DFT results

[HSE06 hybrid DFT] Ca₂ZnO₃ (Cmc2₁, no. 36): ε_∞ = 3.18, refractive index n = 1.78, double refraction = 0.020, electronic zero-frequency reflectivity R(0) = 0.079, electronic contribution to the polarizability = 8.85 Å³ per formula unit
[DFT-LDA] cubic barium fluoride (Fm-3m, no. 225): ε_∞ = 2.47 [observed: electronic permittivity = 2.1]
[r2SCAN+U and HSE06] Ca₂NiF₆ (P4₂/mnm, no. 136): ε_∞ = 2.09, ionic dielectric constant = 3.82, refractive index n = 1.44, double refraction = 0.029, electronic zero-frequency reflectivity R(0) = 0.033, electronic contribution to the polarizability = 8.07 Å³ per formula unit
[r2SCAN meta-GGA] boron subphosphide (R-3m, no. 166): ε_∞ = 7.29, ionic dielectric constant = 0.27, refractive index n = 2.70, double refraction = 0.005, electronic zero-frequency reflectivity R(0) = 0.211, electronic contribution to the polarizability = 9.87 Å³ per formula unit [observed: refractive index = 2.8 (at 589 nm, in the basal plane, 300 K)]
[HSE06 hybrid DFT] Na2Co(SeO4)2·2H2O (P-1): ε_∞ = 2.65, refractive index n = 1.63, double refraction = 0.055, electronic zero-frequency reflectivity R(0) = 0.057, electronic contribution to the polarizability = 17.3 Å³ per formula unit
[HSE06 hybrid DFT] BaYAgSe2S (Cmcm): ε_∞ = 6.16, refractive index n = 2.48, double refraction = 0.106, electronic zero-frequency reflectivity R(0) = 0.181, electronic contribution to the polarizability = 23.2 Å³ per formula unit
[HSE06 hybrid DFT] K2Co(CO3)2·4H2O (P21/c): ε_∞ = 2.34, refractive index n = 1.53, double refraction = 0.069, electronic zero-frequency reflectivity R(0) = 0.044, electronic contribution to the polarizability = 16.8 Å³ per formula unit
[r2SCAN meta-GGA] BiInTa₂O₈ (P-1, no. 2): ε_∞ = 5.25, ionic dielectric constant = 33.5, refractive index n = 2.29, double refraction = 0.085, electronic zero-frequency reflectivity R(0) = 0.154, electronic contribution to the polarizability = 21.4 Å³ per formula unit
[HSE06 hybrid DFT] Ba₃Y₂Cu₂PtO₁₀ (C2/m, no. 12): ε_∞ = 4.33, refractive index n = 2.08, double refraction = 0.154, electronic zero-frequency reflectivity R(0) = 0.123, electronic contribution to the polarizability = 32.5 Å³ per formula unit
[r2SCAN meta-GGA] lithium hexathiohypodiphosphate (P-3m1, no. 164): ε_∞ = 4.95, ionic dielectric constant = 5.64, refractive index n = 2.22, double refraction = 0.209, electronic zero-frequency reflectivity R(0) = 0.144, electronic contribution to the polarizability = 28.7 Å³ per formula unit
[HSE06 hybrid DFT] MoO(P2O7) (C2/m): ε_∞ = 3.52, refractive index n = 1.88, double refraction = 0.254, electronic zero-frequency reflectivity R(0) = 0.093, electronic contribution to the polarizability = 14.4 Å³ per formula unit
[r2SCAN meta-GGA] PbTi(PO₄)₂ (C2/c, no. 15) (remark: has imaginary modes): ε_∞ = 3.78, refractive index n = 1.94, double refraction = 0.066, electronic zero-frequency reflectivity R(0) = 0.103, electronic contribution to the polarizability = 18.4 Å³ per formula unit, ω_LO,max = 1166 cm-1
[HSE06 hybrid DFT] CoAuF₆ (P-1, no. 2): ε_∞ = 2.92, refractive index n = 1.71, double refraction = 0.220, electronic zero-frequency reflectivity R(0) = 0.068, electronic contribution to the polarizability = 9.70 Å³ per formula unit
[HSE06 hybrid DFT] Ca2P2O7 (P21/c): ε_∞ = 2.55, refractive index n = 1.60, double refraction = 0.015, electronic zero-frequency reflectivity R(0) = 0.053, electronic contribution to the polarizability = 11.6 Å³ per formula unit [observed: refractive index = 1.599 (α, at 589 nm, middle principal value)]
[HSE06 hybrid DFT] CuAl₅Te₈ (C2, no. 5): ε_∞ = 7.40, refractive index n = 2.72, double refraction = 0.015, electronic zero-frequency reflectivity R(0) = 0.214, electronic contribution to the polarizability = 68.6 Å³ per formula unit
[HSE06 hybrid DFT] Ca2Nb2O7 (Cmc21): ε_∞ = 4.10, refractive index n = 2.03, double refraction = 0.080, electronic zero-frequency reflectivity R(0) = 0.115, electronic contribution to the polarizability = 17.4 Å³ per formula unit [observed: Ca2Nb2O7 (P21): refractive index = 2.17 (single crystal, greatest principal value)]
[HSE06 hybrid DFT] LaYZn₂As₂O₂ (P4mm, no. 99): ε_∞ = 8.46, refractive index n = 2.91, double refraction = 0.424, electronic zero-frequency reflectivity R(0) = 0.238, electronic contribution to the polarizability = 24.7 Å³ per formula unit
[r2SCAN+U] SrNiO3 (P63mc): ε_∞ = 5.57, ionic dielectric constant = 14.2, refractive index n = 2.36, double refraction = 0.695, electronic zero-frequency reflectivity R(0) = 0.164, electronic contribution to the polarizability = 8.63 Å³ per formula unit
[PBEsol+U] spinel magnesium chromite: ε_∞ = 4.63, ionic dielectric constant = 4.63, refractive index n = 2.15, double refraction = 0.000, electronic zero-frequency reflectivity R(0) = 0.134, electronic contribution to the polarizability = 9.48 Å³ per formula unit [observed: refractive index = 2.035 (magnesiochromite (spinel), at 589 nm)]
[r2SCAN and r2SCAN+rVV10] AgCuCdSiTe4 (I-4): ε_∞ = 10.3, ionic dielectric constant = 2.13, refractive index n = 3.20, double refraction = 0.065, electronic zero-frequency reflectivity R(0) = 0.275, electronic contribution to the polarizability = 42.1 Å³ per formula unit
[HSE06 hybrid DFT] Be₃(AsO₄)₂·2H₂O (C2/c, no. 15): ε_∞ = 2.55, refractive index n = 1.60, double refraction = 0.012, electronic zero-frequency reflectivity R(0) = 0.053, electronic contribution to the polarizability = 15.3 Å³ per formula unit
[r2SCAN+U and PBEsol+U] MgMnZrS₄ (Imma, no. 74): ε_∞ = 7.46, ionic dielectric constant = 16.2, refractive index n = 2.73, double refraction = 0.352, electronic zero-frequency reflectivity R(0) = 0.215, electronic contribution to the polarizability = 24.8 Å³ per formula unit
[HSE06 hybrid DFT] Ba₂AgO₂F (R-3m, no. 166): ε_∞ = 3.22, refractive index n = 1.80, double refraction = 0.066, electronic zero-frequency reflectivity R(0) = 0.081, electronic contribution to the polarizability = 13.8 Å³ per formula unit
[r2SCAN+U and HSE06] BaFe₂(P₂O₇)F₂ (Pmmn, no. 59): ε_∞ = 2.66, ionic dielectric constant = 5.86, refractive index n = 1.63, double refraction = 0.023, electronic zero-frequency reflectivity R(0) = 0.058, electronic contribution to the polarizability = 16.0 Å³ per formula unit